PBEsol gives Al3InSb4 (P-43m) a unit cell volume of 244.3 Å³ and a number of atoms in the cell of 8.
MACE-MPA-0 (machine-learned potential) predicts that CdHgO2 (P63/mmc) has a volume of the unit cell of 138.4 Å³, a number of formula units Z of 2 and a volume per atom of 17.30 Å³.
BLYP gives TiRhCu (C2/c) a unit cell volume (12 atoms) of 177.5 Å³.
SevenNet-l3i5 (machine-learned potential) predicts that RhAl3 (P63/mmc) has a cell volume of 123.7 Å³ and a number of atoms in the cell of 8.
LDA gives Hf4RhIn (P4/mmm) a volume of the unit cell of 115.8 Å³ and a number of formula units Z of 1.
EAM (force field) predicts that Fe3Co4Pd3 (P3m1) has a unit cell volume (10 atoms) of 126.2 Å³.
BLYP predicts that tetragonal dimanganese antimonide has a unit cell volume (6 atoms) of 106.9 Å³.
PET-OMAD-S (machine-learned potential) gives SrPbBr2Cl2 (P-4m2) a unit cell volume (Z = 1) of 180.2 Å³.
r2SCAN+rVV10 predicts that PrIr3B2 (P6/mmm) has a unit cell volume of 81.72 Å³, a number of formula units Z of 1 and a volume per atom of 13.62 Å³.
PBEsol predicts that TiFeAl (Cmcm) has a unit cell volume of 326.6 Å³ and a number of atoms in the cell of 24.
r2SCAN predicts that rock-salt nickel oxide (remark: not the ground state) has a unit cell volume (Z = 4) of 73.49 Å³.
LDA predicts that Mn2ZrPbO6 (R3) has a cell volume (hexagonal axes) of 339.9 Å³ and a number of formula units Z of 3.
PET-OMAD-S (machine-learned potential) predicts that Sr2Mg2ZnHg3Si4 (P1) (remark: doubtful) has a unit cell volume of 515.9 Å³ and a number of formula units Z of 2.
PBE0 predicts that LuAu2 (I4/mmm) has a conventional cell volume (6 atoms) of 120.2 Å³.
r2SCAN+rVV10 gives LaPd3Bi3 (P63/m) a cell volume (Z = 2) of 340.6 Å³.
r2SCAN gives MnCuAl2 (P4/mmm) a cell volume V of 53.52 Å³, a number of formula units Z of 1 and a volume per atom of 13.38 Å³.
r2SCAN gives Hf2TiN3 (P63/mmc) a cell volume V (Z = 2) of 132.8 Å³.
r2SCAN+rVV10 gives CaMgBi (P4/nmm) a cell volume V (Z = 2) of 170.4 Å³.
LDA gives TiSiC2 (P63mc) a unit cell volume (8 atoms) of 91.57 Å³ and a volume per atom of 11.45 Å³.
PBE predicts that Ru2Pt (P-3m1) has a unit cell volume (Z = 1) of 43.29 Å³.
r2SCAN gives TaMn7Ni8As8 (F-43m) a volume of the unit cell of 1435 Å³ and a number of atoms in the cell of 96.
HSE06 gives LuCo2Ge2 (I4/mmm) a conventional cell volume of 150.1 Å³ and a number of formula units Z of 2.
HSE06 gives Cs2CaZn2S4 (C2/m) a unit cell volume of 486.6 Å³, a number of formula units Z of 2 and a volume per atom of 27.03 Å³.
r2SCAN gives SrCu2Sn2 (P4/nmm) a unit-cell volume (10 atoms) of 220.9 Å³.
SevenNet-0 (machine-learned potential) predicts that TiWNi2Si2 (P21/m) has a unit cell volume of 156.7 Å³ and a number of atoms in the cell of 12.
PBEsol predicts that Ta3NbN4O4 (P1) has a volume of the unit cell (12 atoms) of 126.8 Å³.
r2SCAN predicts that Zr6C4NO (C2/m) has a unit cell volume (24 atoms) of 306.3 Å³.
r2SCAN predicts that ScGa3N4 (Pmn21) has a cell volume of 193.3 Å³, a number of formula units Z of 2 and a volume per atom of 12.08 Å³.
MACE-MPA-0 (machine-learned potential) predicts that Sc3Sb2Te (C2/c) has a unit cell volume of 616.1 Å³ and a number of atoms in the cell of 24.
r2SCAN gives RhPdPtCu (P4mm) a unit-cell volume (Z = 1) of 55.96 Å³.
r2SCAN+rVV10 gives Ga2SnSe4 (Cccm) a unit cell volume of 710.1 Å³ and a number of atoms in the cell of 28.
PET-OMat-S (machine-learned potential) predicts that Mg4SO3 (Pm-3m) has a unit cell volume (Z = 1) of 96.02 Å³.